Within HSE06, trigonal AgNb(AsO<sub>4</sub>)<sub>2</sub> (P-3m1, trigonal) is found to have an electronic dielectric constant of 3.72, a real part of the refractive index of 1.93, a linear birefringence of 0.014, a reflectance in the transparent region below the gap of 0.100 and an electronic polarizability of 18.9 Å³ per formula unit. Within r2SCAN and r2SCAN+rVV10, monoclinic BiInS<sub>3</sub> (P2<sub>1</sub>/m, monoclinic) is found to have an electronic dielectric constant of 8.96, a phonon contribution to the static permittivity of 26.1, a real part of the refractive index of 2.99, a linear birefringence of 0.533, a reflectance in the transparent region below the gap of 0.249 and an electronic polarizability of 21.5 Å³ per formula unit.